Calculated properties

CsRuO3 [Pbcm] / r2SCAN / crystallographic density Dx: 4.74 g/cc / formation energy ΔEcp relative to the most competing phases: 210 meV/atom / cohesion energy: 4.30 eV per atom
Cs2MnO4 [P-1] / r2SCAN+U / crystallographic density Dx: 4.26 g/cc
Li2MgIrSi (lithium magnesium iridium silicide) [No. 160] / PBE / crystallographic density Dx: 5.97 g/cc / cohesion energy: 3.78 eV per atom / density of states at the Fermi energy: 0.17 per eV per atom
WB2O6 [No. 8] / r2SCAN+rVV10 / crystallographic density Dx: 3.80 g/cc / cohesion energy: 6.63 eV per atom
TiSn2O6 (titanium tin oxide) [No. 8] / r2SCAN / crystallographic density Dx: 5.72 g/cc / formation energy ΔEcp relative to the most competing phases: 87 meV/atom / cohesion energy: 5.41 eV per atom
Li2Al3O4N [R-3m] / r2SCAN / crystallographic density Dx: 3.56 g/cc / formation energy ΔEcp relative to the most competing phases: 37 meV/atom / cohesion energy: 5.67 eV per atom
LiAcSi (lithium actinium silicide) [No. 194] / r2SCAN / crystallographic density Dx: 5.63 g/cc / cohesion energy: 3.81 eV per atom / density of states at the Fermi energy: 0.09 per eV per atom
Na3Al2As3 (sodium aluminum arsenide) [No. 63] / r2SCAN / crystallographic density Dx: 3.20 g/cc / cohesion energy: 2.99 eV per atom
CeIr3B [Pm-3m] / PBE / crystallographic density Dx: 15.57 g/cc / formation energy ΔEcp relative to the most competing phases: 116 meV/atom / cohesion energy: 7.08 eV per atom / density of states at the Fermi energy: 0.94 per eV per atom
CaTe3 (calcium telluride) [No. 229] / r2SCAN / crystallographic density Dx: 5.31 g/cc / formation energy ΔEcp relative to the most competing phases: 116 meV/atom / cohesion energy: 3.07 eV per atom / density of states at the Fermi energy: 0.32 per eV per atom
LiSiON [Iba2] / r2SCAN / crystallographic density Dx: 2.74 g/cc / formation energy ΔEcp relative to the most competing phases: 20 meV/atom / cohesion energy: 5.49 eV per atom
Nb2O3 [R-3c] / PBEsol / crystallographic density Dx: 6.82 g/cc / density of states at the Fermi energy: 0.91 per eV per atom
Eu2PH [No. 166] / r2SCAN / crystallographic density Dx: 6.05 g/cc / formation energy ΔEcp relative to the most competing phases: 103 meV/atom / cohesion energy: 3.53 eV per atom / density of states at the Fermi energy: 0.70 per eV per atom
CsLaZnTe3 (cesium lanthanum zinc telluride) [No. 63] / PBE / crystallographic density Dx: 4.91 g/cc / formation energy ΔEcp relative to the most competing phases: -10 meV/atom / cohesion energy: 3.38 eV per atom [experimental value: density = 5.248 g/cm³ (orthorhombic, 153 K, calculated from X-ray cell)]
CoNi14In7 [Cm] / r2SCAN / crystallographic density Dx: 9.18 g/cc / formation energy ΔEcp relative to the most competing phases: 70 meV/atom / cohesion energy: 4.01 eV per atom / density of states at the Fermi energy: 0.76 per eV per atom
PI5Cl3 [No. 2] / r2SCAN+D4 / crystallographic density Dx: 3.51 g/cc
Cs3Ag2O4 (cesium silver oxide) [No. 63] / r2SCAN+rVV10 / crystallographic density Dx: 5.66 g/cc / cohesion energy: 3.18 eV per atom
Ba2Ca2Ni3C5 (barium calcium nickel carbide) [No. 12] / r2SCAN / crystallographic density Dx: 4.55 g/cc / formation energy ΔEcp relative to the most competing phases: 9 meV/atom / cohesion energy: 5.23 eV per atom / density of states at the Fermi energy: 0.16 per eV per atom
Li3BAs2Se8 [No. 81] / r2SCAN / crystallographic density Dx: 4.13 g/cc / formation energy ΔEcp relative to the most competing phases: 77 meV/atom / cohesion energy: 3.12 eV per atom
Cs4InCrCl8 (cesium indium chromium chloride) [No. 65] / r2SCAN+U / crystallographic density Dx: 3.36 g/cc
Ca2Fe12P7 (calcium iron phosphide) [No. 174] / r2SCAN / crystallographic density Dx: 5.87 g/cc / formation energy ΔEcp relative to the most competing phases: 30 meV/atom / cohesion energy: 4.47 eV per atom / density of states at the Fermi energy: 0.46 per eV per atom
BeV2O4 (beryllium vanadium oxide) [No. 88] / r2SCAN+U / crystallographic density Dx: 4.58 g/cc / formation energy ΔEcp relative to the most competing phases: 59 meV/atom
HgVF4 [C2/m] / r2SCAN+U / crystallographic density Dx: 3.04 g/cc / formation energy ΔEcp relative to the most competing phases: 66 meV/atom
alpha-K2ZnBr4 / r2SCAN+rVV10 / crystallographic density Dx: 3.44 g/cc / formation energy ΔEcp relative to the most competing phases: -17 meV/atom / cohesion energy: 2.95 eV per atom
TiRuBe2 intermetallic [No. 225] / r2SCAN / crystallographic density Dx: 6.11 g/cc / cohesion energy: 4.96 eV per atom / density of states at the Fermi energy: 0.66 per eV per atom
Cs2Pt3Se4 (cesium platinum selenide) [No. 69] / r2SCAN+rVV10 / crystallographic density Dx: 7.55 g/cc / formation energy ΔEcp relative to the most competing phases: -9 meV/atom / cohesion energy: 4.23 eV per atom
BiSeCl [Pnma] / r2SCAN+rVV10 / crystallographic density Dx: 6.57 g/cc / cohesion energy: 2.96 eV per atom
Mo2SbS2 [No. 11] / r2SCAN+rVV10 / crystallographic density Dx: 6.64 g/cc / formation energy ΔEcp relative to the most competing phases: -13 meV/atom / cohesion energy: 4.81 eV per atom / density of states at the Fermi energy: 0.36 per eV per atom
CdGaAlTe4 (cadmium gallium aluminum telluride) [No. 7] / r2SCAN+rVV10 / crystallographic density Dx: 5.31 g/cc / formation energy ΔEcp relative to the most competing phases: 7 meV/atom / cohesion energy: 3.08 eV per atom
Ac4PbBi3 intermetallic [No. 221] / r2SCAN+rVV10 / crystallographic density Dx: 8.96 g/cc / formation energy ΔEcp relative to the most competing phases: 48 meV/atom / cohesion energy: 4.37 eV per atom / density of states at the Fermi energy: 0.38 per eV per atom
La4Ir3 intermetallic [No. 220] / PBE / crystallographic density Dx: 10.28 g/cc / formation energy ΔEcp relative to the most competing phases: -5 meV/atom / cohesion energy: 6.24 eV per atom / density of states at the Fermi energy: 0.66 per eV per atom
CeRhPN [No. 129] / r2SCAN / crystallographic density Dx: 7.31 g/cc / formation energy ΔEcp relative to the most competing phases: -2 meV/atom / cohesion energy: 5.76 eV per atom / density of states at the Fermi energy: 0.57 per eV per atom